Computed values

formula; space group; functional; result
Pt2AgSn4; R-3m; PBEsol; "unit cell volume (hexagonal axes) 458.0 Å³; number of atoms in the cell 21"
Rb2InScS4; P-3m1; PET-MAD-S 1.6 (machine-learned potential); "conventional cell volume (Z = 1) 198.8 Å³; volume per atom 24.85 Å³"
ZrV2Ga4; I4/mmm; PET-OMat-S (machine-learned potential); "unit cell volume 219.9 Å³; number of formula units Z 2"
BC8 carbon; -; r2SCAN; "unit cell volume (16 atoms) 89.46 Å³; volume per atom 5.591 Å³"
MnCrB7C; Pm; PBEsol; "cell volume 70.64 Å³; number of atoms in the cell 10; volume per atom 7.064 Å³"
matlockite-type SrFI; -; PBEsol; cell volume V (Z = 2) 157.2 Å³
GaSi2; P-3m1; r2SCAN; "unit cell volume 53.91 Å³; number of atoms in the cell 3"
CsHgInF6; P312; r2SCAN; "conventional cell volume (9 atoms) 193.7 Å³; volume per atom 21.53 Å³"
In3Al2P2Sb3; R3m; PET-OMat-S (machine-learned potential); "volume of the conventional unit cell (hexagonal axes) 889.6 Å³; number of formula units Z 3; volume per atom 29.65 Å³"
NiMo2Si2; C2/m; PBEsol; "cell volume V 262.9 Å³; number of atoms in the cell 20"
NaMoOF2; C2/c; r2SCAN; "unit cell volume 250.4 Å³; number of atoms in the cell 20; volume per atom 12.52 Å³"
NbSe2Cl2; P-1; HSE06+D3; "unit cell volume 224.5 Å³; number of atoms in the cell 10; volume per atom 22.45 Å³"
stannite Cu2CdSiTe4; I-42m; r2SCAN+rVV10; "conventional cell volume 441.1 Å³; number of atoms in the cell 16"
Rb2K2CdBi2; R-3m; SevenNet-l3i5 (machine-learned potential); "volume of the conventional unit cell (hexagonal axes) 1090 Å³; number of formula units Z 3; volume per atom 51.90 Å³"
Zn2Al2Se5; P-3m1; rVV10; "volume of the unit cell 211.1 Å³; number of atoms in the cell 9; volume per atom 23.45 Å³"
Hf3Mo2C3N2; I4/mmm; HSE06; "cell volume V 225.0 Å³; number of formula units Z 2"
tricobalt tetraselenide; P-31m; r2SCAN; "cell volume V 353.4 Å³; number of atoms in the cell 21"
cubic aluminium phosphide; -; PBEsol; unit cell volume (Z = 4) 164.3 Å³
Zr4AsN2S; P-6m2; r2SCAN; "conventional cell volume 123.2 Å³; number of formula units Z 1"
Mg6AgZn; I4/mmm; PBEsol; "conventional cell volume 320.9 Å³; number of atoms in the cell 16"
MgZr2Cu6; P6/mmm; r2SCAN; volume of the unit cell (9 atoms) 133.9 Å³
NiAg3; P4/mmm; HSE06; volume of the unit cell (Z = 1) 63.15 Å³
Mn3Ga; I4/mmm; r2SCAN; "unit cell volume (Z = 2) 115.2 Å³; volume per atom 14.40 Å³"
Hg5ZnSTe5; P3m1; PBE0; "unit cell volume 390.8 Å³; number of formula units Z 1"